Crystal	Space group	System	Theory	Electronic heat capacity coefficient γ [mJ/(mol K²)]
monoclinic Cu<sub>6</sub>Ni<sub>5</sub>Rh	P2/m	(001)-oriented surface, d<sub>slab</sub> = 12.3 Å	PBEsol+DMFT	87.94
cubic AlCoSi	F-43m	-	PBEsol+DMFT	5.352
trigonal Pb<sub>2</sub>V<sub>6</sub>O	P-3m1	-	PBEsol+DMFT	19.854
PtMoO4	P2/c	on the lattice of NiMoO4	PBEsol+DMFT	2.424
rhombohedral Ti<sub>2</sub>MgC	R-3m	-	PBEsol+DMFT	6.608
TaZrMn4	F-43m	on the lattice of HfZrMn4	PBEsol+DMFT	54.882
orthorhombic AlNbTi	Imm2	-	PBEsol+DMFT	8.352
MnCo5P	P4/mmm	-	PBEsol+DMFT	49.847
ZrCr2Se8	P-3m1	-	PBEsol+DMFT	5.27
rhombohedral Al<sub>3</sub>PdZr<sub>2</sub>	R-3m	-	PBEsol+DMFT	14.442
tetragonal AlTiN<sub>2</sub>	P4/mmm	-	PBEsol+DMFT	3.096
rhombohedral W<sub>2</sub>V<sub>3</sub>	R-3m	-	PBEsol+DMFT	15.305